Compound & Symmetry & Functional & Result \\
\hline
PbMoF$_{6}$ & No. 166 & PET-OMat-S (machine-learned potential) & volume per atom 14.7 Å3/atom \\
Cs$_{4}$ZrTe$_{4}$ & No. 137 & r2SCAN+rVV10 & E_above_hull 0.0 meV/atom; atomisation energy per atom 3.41 eV atom⁻¹; theoretical density 4.11 g/cc; formation energy with SOC -1.278 eV atom⁻¹ \\